Calculations on AlPtTi (space group P63/mmc) with DFT-r2SCAN yield an electrons per atom (filled shells, Ti 3d) of 2.8, a band centre from the Fermi level (filled shells, Ti 3d) of -2.05 eV, an electrons per atom (filled shells, Pt 5d) of 9.0, a band centre from the Fermi level (filled shells, Pt 5d) of -4.26 eV, an electrons per atom (filled shells, Al 3p) of 2.5 and a band centre from the Fermi level (filled shells, Al 3p) of -3.61 eV.